HSE06 gives Mg2Cd2ZnS5 (space group Cm, no. 8) a conventional cell volume (20 atoms) of 463.2 Å³.
PET-MAD-S 1.6 (machine-learned potential) predicts that Cu2HgGeSe3Te (space group Aem2) has a unit-cell volume of 786.9 Å³, a number of atoms in the cell of 32 and a volume per atom of 24.59 Å³.
PBE gives Lu3Y2P4 (space group R-3m, no. 166) a volume of the conventional unit cell (hexagonal axes) of 629.1 Å³ and a number of atoms in the cell of 27.
PBEsol gives tetragonal Be12Ti a volume of the conventional unit cell of 222.9 Å³ and a number of atoms in the cell of 26.
vdW-DF2 gives zircon-type ScPO4 a unit cell volume of 266.2 Å³ and a number of formula units Z of 4.
PBE+U gives Mg2EuCu9 (space group P63/mmc) a unit cell volume of 366.5 Å³ and a number of formula units Z of 2.
r2SCAN gives BaSrCa2 (space group P4mm, no. 99) a unit-cell volume of 207.9 Å³ and a number of formula units Z of 1.
PBE predicts that InGa2P3 (space group Imm2, no. 44) has a volume of the conventional unit cell of 271.1 Å³ and a number of formula units Z of 2.